DFT-r2SCAN predicts that La6Co13Sb (#140) has an atomic volume of 19 Å^3/atom.
r2SCAN with HSE06 band edges predicts that O_As in CdGeAsP (#24) (in the growth that favours it most) has a ΔH_f (E_F = E_VBM + E_g/2) of 2.00 eV.
DD-RSH-CAM gives anti-Ruddlesden–Popper Ca4As2O (I4/mmm) a calculated energy gap of 2.1 eV.
DFT-r2SCAN predicts that Mg2Ni2Al (#71) has an atomic volume of 15 Å^3/atom.
DFT-r2SCAN gives La2ScRh4Ge3 (P-4m2) (remark: metallic, and in good metals electrons carry most of the heat) a Pugh's ratio B/G of 3.12, a longitudinal sound velocity of 4.73 km s⁻¹, a speed of sound (transverse waves) of 2.24 km s⁻¹, an average sound velocity of 2.52 km s⁻¹, a T_Debye of 281 K and a minimal lattice thermal conductivity (k_min) of 0.72 W/mK.
DFT-r2SCAN gives Ag2SnAsS4 (#1) an atomic volume of 21 Å^3/atom.
DFT-r2SCAN predicts that MgTiCuZn (#216) (+3% biaxial strain in the (110) plane) has a lowest optical-branch frequency at the BZ center (negative for an imaginary mode) of 97.08 1/cm.
r2SCAN with HSE06 band edges gives Y on Ta's site in Ta3N5 (Cmcm) (site 4c at 0 0.2 0.25) (remark: further charges may be stable) a trap level E_t − E_v (4+/3+) of 0.19 eV and a trap depth E_c − E_t (4+/3+) of 2.05 eV.
r2SCAN+rVV10 with HSE06 band edges gives Fm-3m RbCl(100) on Pmc21 ScAlN2(010) [wurtzite (10-10)] a VBM of RbCl relative to ScAlN2 of -3.73 eV and a CBM of RbCl relative to ScAlN2 of -1.65 eV.
DFT-r2SCAN gives In_Sn (site 1 of 3) in Ca2IrPd3Sn4 (#115) (1 in 16) a substitution energy of -0.1 eV.
DFT-PBEsol predicts that NaBeAs (#194) (+2% biaxial strain in the (10-10) plane, other dimensions held) (remark: doubtful) has a direction-averaged optical dielectric constant of 8.331 and a n_avg (long-wavelength limit, mean over directions) of 2.886.
DFT-HSE06 predicts that Ti5Nb2O14 (#65) has a largest sphere-integrated Ti moment magnitude of 0.63 Bohr magnetons.
r2SCAN+rVV10 predicts that C12H19Ga (P-1) has a band gap pressure coefficient of -92.4 meV/GPa, a calculated band gap volume deformation potential of 0.95 eV, a calculated derivative of the smallest direct gap with respect to ln V of 0.77 eV and a modulus of hydrostatic compression of 10.3 GPa.
r2SCAN+rVV10 gives a-ZrO2-TiO2 (38 mol% TiO2, balance ZrO2) (remark: a learned potential made the glass) a mass per unit volume of 4.978 g cm⁻³, a Young's modulus of 139 GPa, an average cation coordination number of 6.31, an average bond length of 2.072 Å and a formation energy per atom of -3.53 eV atom⁻¹.
DFT-r2SCAN gives Sc2In (P63/mmc) a 1D u_rms(Sc) at 0 K of 0.051 Å and a 1D u_rms(In) at 0 K of 0.040 Å.
r2SCAN+rVV10 predicts that Ba2GeSe4 (#11) (remark: without LO-TO splitting) has a maximum zone-center phonon frequency (no LO-TO splitting) of 291 1/cm.
DFT-r2SCAN predicts that CsSc(SeO3)2 (#62) has an enthalpy of formation of -1.9 eV atom⁻¹.
r2SCAN+rVV10, against HSE06's band edges predicts that Ag_Mg in MgCd3Te4 (#38) (remark: with a trapped carrier that spread in a larger cell) has an acceptor ionisation energy (E_A − E_V) of 0.27 eV and an ionisation energy of the defect's deepest level with respect to the closer band edge of 0.27 eV.
r2SCAN+rVV10 predicts that SrPd5 (0001) [P6/mmm] grown on Sc3InN (111) [Pm-3m] has an ideal work of separation (W_sep) of 4.44 J/m2, a shortest distance across the interface of 2.65 Å and a contact potential V_c of 1.05 eV.
DFT-PBEsol gives Co2Se3 (#148) a crystal density of 7.335 g cm⁻³, a mean NN distance of 2.344 Å, an a of 6.091 Å, a cell length c of 15.00 Å and a mean Co-site bond distance (CN = 6) of 2.371 Å.
DFT-r2SCAN gives Zr4CoN2 (#63) an incompressibility of 178 GPa.
DFT-r2SCAN predicts that Ti2FePt (P4/mmm) has an average volume of titanium atoms by Bader partitioning of 9.9 Å^3, an average volume of iron atoms by Bader partitioning of 16.6 Å^3 and an average volume of platinum atoms by Bader partitioning of 22.0 Å^3.
DFT-r2SCAN predicts that ScCoGe (P-62m) has a d ln M/d ln V of 1.50 and a modulus of hydrostatic compression of 116 GPa.
DFT-r2SCAN gives SrScIn4O8 (#160) a reflectance dip wavelength of 630 nm and a reflectivity at the dip wavelength of 4 %.
r2SCAN+rVV10 predicts that C3H4N4Na2O7 (#15) has an elastic modulus c46 of -0.6 GPa.
r2SCAN + SOC predicts that C8H16BrCoN4O5 (#11) has a r2SCAN gap with SOC of 1.82 eV.
DFT-r2SCAN predicts that VNi6Zn (#123) has an interband contribution to ε_2 at 0.5 eV of 43, an interband contribution to ε_2 at 0.75 eV of 86, an interband contribution to ε_2 at 1 eV of 66, an interband contribution to ε_2 at 1.25 eV of 60, an interband contribution to ε_2 at 1.5 eV of 73 and an interband contribution to ε_2 at 2 eV of 37.
G0W0 with spin-orbit coupling predicts that CdGaON (#29) has a calculated energy gap of 1.9 eV.
DFT-r2SCAN predicts that NdIrSi3 (#107) has a plasma frequency along the a axis of 4.2 eV and a ħω_p,c of 3.9 eV.
DFT-r2SCAN gives rhombohedral BiAlO3 (#161) a vibrational contribution to the free energy at 50 K of 66 meV atom⁻¹, a vibrational contribution to the free energy at 100 K of 64 meV atom⁻¹, a vibrational contribution to the free energy at 200 K of 55 meV atom⁻¹, a vibrational contribution to the free energy at 298 K of 38 meV atom⁻¹, a vibrational contribution to the free energy at 600 K of -50 meV atom⁻¹ and a vibrational contribution to the free energy at 1000 K of -222 meV atom⁻¹.
SCAN+rVV10 predicts that Sc2Al2AsS3 (#44) has a density of states within about 0.4 eV of the Fermi energy of 0.496 states/eV per atom and a mixing energy relative to Sc4AsS3 and Al4AsS3 in the I4/mmm structure of 95.51 meV atom⁻¹.
DFT-r2SCAN gives Ca2TeO5 (#15) a zz component of the Ca electric-field-gradient tensor in its principal axis system of -3.05 ×10²¹ V/m², an EFG asymmetry (Ca) of 0.94, a magnitude of e²qQ/h at the Ca site of 3.01 MHz, a highest nuclear quadrupole resonance frequency of calcium of 0.584 MHz, a zz component of the Te electric-field-gradient tensor in its principal axis system of 23.2 ×10²¹ V/m² and an EFG asymmetry (Te) of 0.08.